Task: estimate the PBEsol result for orthorhombic Hf2NbAl (space group No. 63) (remark: without LO-TO splitting).
Answer: top zone-centre optical mode 304 cm^-1

Task: estimate the LDA result for monoclinic Rb2KTlCl4 (space group No. 10) (on the lattice of Rb2KTlBr4) (remark: without LO-TO splitting).
Answer: top zone-centre optical mode 136 cm^-1

Task: estimate the r²SCAN+rVV10 result for CsYbCl3 (space group Pm-3m) (remark: without LO-TO splitting).
Answer: top zone-centre optical mode 251 cm^-1

Q: What does r²SCAN give for rhombohedral SrNb2O3(PO4)2 (space group No. 166) (remark: has imaginary modes; without LO-TO splitting)?
A: The top zone-centre optical mode is 1199 cm^-1.

Task: estimate the r²SCAN+U result for Co3Al2Si3O12 garnet (remark: without LO-TO splitting).
Answer: top zone-centre optical mode 1039 cm^-1

Q: What does r²SCAN give for rhombohedral Ti2SnN (space group No. 166) (remark: without LO-TO splitting)?
A: The top zone-centre optical mode is 583 cm^-1.

Task: estimate the PET-MAD-S 1.6 (machine-learned potential) result for tetragonal AgCuTl2Te4 (space group No. 82) (remark: without LO-TO splitting).
Answer: top zone-centre optical mode 169 cm^-1

Q: What does PET-OMat-S (machine-learned potential) give for monoclinic Hg3NI3 (space group No. 6) (remark: without LO-TO splitting)?
A: The top zone-centre optical mode is 487 cm^-1.

Q: What does PET-OMAD-S (machine-learned potential) give for WC-type ZrTe (remark: without LO-TO splitting)?
A: The top zone-centre optical mode is 210 cm^-1.

Q: What does r²SCAN give for CaIrTeO6 (space group P-31c) (remark: without LO-TO splitting)?
A: The top zone-centre optical mode is 688 cm^-1.

Task: estimate the PBEsol result for LiFe2IO6 (space group R3) (remark: without LO-TO splitting).
Answer: top zone-centre optical mode 604 cm^-1

Task: estimate the PBEsol result for tetragonal Mg4RhCu3 (space group No. 123) (remark: without LO-TO splitting).
Answer: top zone-centre optical mode 307 cm^-1

Q: What does PBEsol give for tetragonal TaTiCrRu (space group No. 99) (remark: without LO-TO splitting)?
A: The top zone-centre optical mode is 320 cm^-1.

Task: estimate the SevenNet-l3i5 (machine-learned potential) result for tetragonal Cu2MgGeSe4 (space group No. 82) (remark: without LO-TO splitting).
Answer: top zone-centre optical mode 275 cm^-1

Task: estimate the HSE06 result for tetragonal Au2Ag3 (space group No. 139) (at 3 GPa) (remark: without LO-TO splitting).
Answer: top zone-centre optical mode 151 cm^-1

Task: estimate the PBEsol result for rhombohedral Mg2HgZn2Se5 (space group No. 160) (remark: without LO-TO splitting).
Answer: top zone-centre optical mode 319 cm^-1